DFT results

Q: What does r²SCAN+SOC give for Sc₂Al₃Ge₂ (C2/m, No. 12) (remark: doubtful: it includes the strain energy of another functional's geometry)?
A: The formation energy per atom is -0.53 eV per atom.

Task: estimate the DFT-PBEsol result for Sc₂C₃N₆ (C2/m, No. 12).
Answer: theoretical lowest direct bandgap 2.087 eV

Task: estimate the DFT-r2SCAN result for Ba₂Zn₃In₅ (P-4m2, No. 115).
Answer: mean Bader charge on barium atoms 1.23 e, mean Bader charge on zinc atoms -0.32 e and mean Bader charge on indium atoms -0.30 e

Task: estimate the DFT-HSE06 result for Zn₃HgV₄O₁₄ (C2, No. 5).
Answer: median optical excitation energy 7.267 eV